Calculated properties

formula	symmetry	theory	result
HfTiZn3	Cmcm	DFT (r2SCAN)	mean Bader basin volume (Hf) 15.4 Å³; mean Bader basin volume (Ti) 13.3 Å³; mean Bader basin volume (Zn) 17.5 Å³
Ba5GeBr5	C2/m	r²SCAN+rVV10	mean Bader basin volume (Ba) 30.7 Å³; mean Bader basin volume (Ge) 51.8 Å³; mean Bader basin volume (Br) 44.1 Å³
LaSc3	Imm2	DFT (r2SCAN)	mean Bader basin volume (La) 35.0 Å³; mean Bader basin volume (Sc) 23.6 Å³
ordered NbW0.8Mo0.2	P4/mmm	DFT (r2SCAN)	mean Bader basin volume (Nb) 14.5 Å³; mean Bader basin volume (W) 19.3 Å³; mean Bader basin volume (Mo) 18.1 Å³
NaBr11	P-1	r²SCAN+rVV10	mean Bader basin volume (Na) 9.4 Å³; mean Bader basin volume (Br) 33.5 Å³
Nb3WMo4	P4/mmm	DFT (r2SCAN)	mean Bader basin volume (Nb) 14.7 Å³; mean Bader basin volume (W) 18.0 Å³; mean Bader basin volume (Mo) 17.4 Å³
MnFe3Al2	Cmmm	DFT (r2SCAN)	mean Bader basin volume (Mn) 13.4 Å³; mean Bader basin volume (Fe) 14.8 Å³; mean Bader basin volume (Al) 9.2 Å³
α-VO(SO4)	P4/n	r²SCAN+U+rVV10	mean Bader basin volume (V) 7.4 Å³; mean Bader basin volume (S) 3.3 Å³; mean Bader basin volume (O) 13.2 Å³
Cu5As	Cmme	DFT (r2SCAN)	mean Bader basin volume (Cu) 11.5 Å³; mean Bader basin volume (As) 16.5 Å³
Li2MnI4	I-42m	r²SCAN+U+rVV10	mean Bader basin volume (Li) 4.2 Å³; mean Bader basin volume (Mn) 16.0 Å³; mean Bader basin volume (I) 55.6 Å³
C18H22NiO14	P-1	r²SCAN+rVV10	mean Bader basin volume (Ni) 8.8 Å³; mean Bader basin volume (H) 4.1 Å³; mean Bader basin volume (C) 8.7 Å³; mean Bader basin volume (O) 15.5 Å³
NaCuZrTe3	Pnma	r²SCAN+rVV10	mean Bader basin volume (Na) 10.1 Å³; mean Bader basin volume (Cu) 15.2 Å³; mean Bader basin volume (Zr) 14.9 Å³; mean Bader basin volume (Te) 40.5 Å³
YIrZn	Pnma	DFT (r2SCAN)	mean Bader basin volume (Y) 14.7 Å³; mean Bader basin volume (Ir) 27.0 Å³; mean Bader basin volume (Zn) 14.8 Å³
Sr2Au4ZnGe3	P-4m2	DFT (r2SCAN)	mean Bader basin volume (Sr) 18.8 Å³; mean Bader basin volume (Au) 25.6 Å³; mean Bader basin volume (Zn) 15.4 Å³; mean Bader basin volume (Ge) 19.1 Å³
NiPdGe2	Pmc21	DFT (r2SCAN)	mean Bader basin volume (Ni) 12.1 Å³; mean Bader basin volume (Pd) 16.8 Å³; mean Bader basin volume (Ge) 15.0 Å³
Ni7Ge3	C2/m	DFT (r2SCAN)	mean Bader basin volume (Ni) 10.8 Å³; mean Bader basin volume (Ge) 12.5 Å³